DFT results

Calculations on Cs₂K₂ZrSe₄ (space group C222, No. 21) with GAM (remark: doubtful) yield a hole effective mass (harmonic mean over directions) of 3.467 m₀.

With r²SCAN, we obtain for KLiBeF₄ (space group P6₃, No. 173) a centroid of the K-projected phonon DOS of 114 cm^-1, a centroid of the Li-projected phonon DOS of 470 cm^-1, a centroid of the Be-projected phonon DOS of 729 cm^-1 and a centroid of the F-projected phonon DOS of 284 cm^-1.

With BEEF-vdW, we obtain for Ba₂SrO₃ (space group Immm, No. 71) a minimum optical phonon frequency ω_min at the Γ point (imaginary modes negative) of 71.34 cm^-1.

With r²SCAN, we obtain for GdCuOS (space group P4/nmm) an electric field gradient Vzz at Gd of 11.9 ×10²¹ V/m², an EFG asymmetry parameter η at the Gd site of 0.00, a Gd quadrupolar coupling constant CQ (absolute value) of 365 MHz, a highest ν_NQR(Gd) of 183 MHz, an electric field gradient Vzz at Cu of 0.042 ×10²¹ V/m² and an EFG asymmetry parameter η at the Cu site of 0.00.

With r²SCAN, we obtain for α-Ce₃Al an ε2 at 3 eV excluding the intraband (Drude) term of 16 and an ε2 at 5 eV excluding the intraband (Drude) term of 5.5.

With r²SCAN with spin–orbit coupling, we obtain for V₂Rh₃Pd₃ (space group Pmmm, No. 47) an orbital contribution to the V magnetic moment with spins oriented along the c axis of -0.013 μ_B and a V orbital moment for magnetization along the a axis of -0.015 μ_B.

With r²SCAN+rVV10, we obtain for BaS₃ (space group P4̄2₁m, No. 113) an rms vibrational amplitude of barium in the c direction at 298 K of 0.096 Å, an rms displacement of Ba perpendicular to c at 298 K of 0.113 Å, an rms vibrational amplitude of sulfur in the c direction at 298 K of 0.115 Å and an rms displacement of S perpendicular to c at 298 K of 0.105 Å.

With r²SCAN+rVV10, we obtain for MnPd₃Te₈ (space group C2/m, No. 12) a mean Bader charge on manganese atoms of 0.83 e, a mean Bader charge on palladium atoms of -0.15 e and a mean Bader charge on tellurium atoms of -0.05 e.